First-principles data

TlTiO(PO4) (Pnna) by r2SCAN shifted to the HSE06 gap => static index of refraction (electronic only) 2.04, electronic dielectric constant 4.16, n(589 nm) 2.11, birefringence Δn at long wavelengths 0.062, birefringence at 589 nm 0.079, Abbe's number 19
Cs3AmF8 (I4/mmm) by r2SCAN shifted to the HSE06 gap => static index of refraction (electronic only) 1.60, electronic dielectric constant 2.57, n(589 nm) 1.65, birefringence Δn at long wavelengths 0.010, birefringence at 589 nm 0.020, direct absorption onset at α = 1 μm⁻¹ 3.05 eV
K3CuZn2F9 (No. 12) by r2SCAN shifted to the HSE06 gap => static index of refraction (electronic only) 1.47, electronic dielectric constant 2.17, n(589 nm) 1.48, birefringence Δn at long wavelengths 0.024, birefringence at 589 nm 0.026, Abbe's number 72
Ca3BiTe (No. 64) by r2SCAN+rVV10 shifted to the HSE06 gap => static index of refraction (electronic only) 3.21, electronic dielectric constant 10.3, n(589 nm) 3.34, birefringence Δn at long wavelengths 0.060, birefringence at 589 nm 0.524, direct absorption onset at α = 1 μm⁻¹ 0.92 eV
SrCu2Se2 (No. 62) by r2SCAN shifted to the HSE06 gap => static index of refraction (electronic only) 2.82, electronic dielectric constant 7.95, n(589 nm) 3.17, birefringence Δn at long wavelengths 0.129, birefringence at 589 nm 0.411, direct absorption onset at α = 1 μm⁻¹ 1.60 eV
LiBa2CuAs2 (No. 187) by r2SCAN+rVV10 shifted to the HSE06 gap => static index of refraction (electronic only) 3.12, electronic dielectric constant 9.72, n(589 nm) 4.17, birefringence Δn at long wavelengths 0.226, birefringence at 589 nm 0.538, direct absorption onset at α = 1 μm⁻¹ 1.36 eV
Tb3AcS6 (No. 11) by r2SCAN+rVV10 shifted to the HSE06 gap => static index of refraction (electronic only) 2.46, electronic dielectric constant 6.06, n(589 nm) 2.61, birefringence Δn at long wavelengths 0.029, birefringence at 589 nm 0.032, direct absorption onset at α = 1 μm⁻¹ 2.73 eV
RbAg3Se2 (No. 12) by r2SCAN shifted to the HSE06 gap => static index of refraction (electronic only) 2.73, electronic dielectric constant 7.45, n(589 nm) 2.85, birefringence Δn at long wavelengths 0.081, birefringence at 589 nm 0.272, direct absorption onset at α = 1 μm⁻¹ 0.92 eV
GaC5NH5I3 (No. 2) by r2SCAN+rVV10 shifted to the HSE06 gap => static index of refraction (electronic only) 1.89, electronic dielectric constant 3.56, n(589 nm) 1.94, birefringence Δn at long wavelengths 0.158, birefringence at 589 nm 0.178, Abbe's number 21
SiOCl2 (P-1) by r2SCAN+rVV10 shifted to the HSE06 gap => static index of refraction (electronic only) 1.61, electronic dielectric constant 2.60, n(589 nm) 1.63, birefringence Δn at long wavelengths 0.098, birefringence at 589 nm 0.104, Abbe's number 59
C13H12F3N5 (No. 2) by r2SCAN+rVV10 shifted to the HSE06 gap => static index of refraction (electronic only) 1.78, electronic dielectric constant 3.16, n(589 nm) 1.86, birefringence Δn at long wavelengths 0.556, birefringence at 589 nm 0.706, direct absorption onset at α = 1 μm⁻¹ 3.53 eV
LiMoO2(AsO4) (No. 33) by r2SCAN shifted to the HSE06 gap => static index of refraction (electronic only) 2.02, electronic dielectric constant 4.09, n(589 nm) 2.08, birefringence Δn at long wavelengths 0.147, birefringence at 589 nm 0.161, Abbe's number 26
Na4Li5(BO3)3 (No. 15) by r2SCAN shifted to the HSE06 gap => static index of refraction (electronic only) 1.54, electronic dielectric constant 2.39, n(589 nm) 1.56, birefringence Δn at long wavelengths 0.022, birefringence at 589 nm 0.023, Abbe's number 64
Al4SiO8 (No. 12) by r2SCAN shifted to the HSE06 gap => static index of refraction (electronic only) 1.67, electronic dielectric constant 2.78, n(589 nm) 1.68, birefringence Δn at long wavelengths 0.034, birefringence at 589 nm 0.034, Abbe's number 85 [experiment: Al4SiO8 (2:1 mullite, Pbam): refractive index 1.66 (approximate average index)]
veszelyite (Cu2Zn(PO4)(OH)3·2H2O) by r2SCAN shifted to the HSE06 gap => static index of refraction (electronic only) 1.63, electronic dielectric constant 2.65, n(589 nm) 1.65, birefringence Δn at long wavelengths 0.056, birefringence at 589 nm 0.062, Abbe's number 49
Tl2BrCl (Fm-3m) by r2SCAN+rVV10 shifted to the HSE06 gap => static index of refraction (electronic only) 2.35, electronic dielectric constant 5.52, n(589 nm) 2.50, direct absorption onset at α = 1 μm⁻¹ 2.55 eV, calculated offset of the absorption onset above the band gap 0.03 eV, direct absorption onset at α = 10 μm⁻¹ 3.76 eV
Sc2CrVO6 (No. 146) by r2SCAN+U shifted to the HSE06 gap => static index of refraction (electronic only) 2.13, electronic dielectric constant 4.52, n(589 nm) 2.18, birefringence Δn at long wavelengths 0.037, birefringence at 589 nm 0.038, Abbe's number 26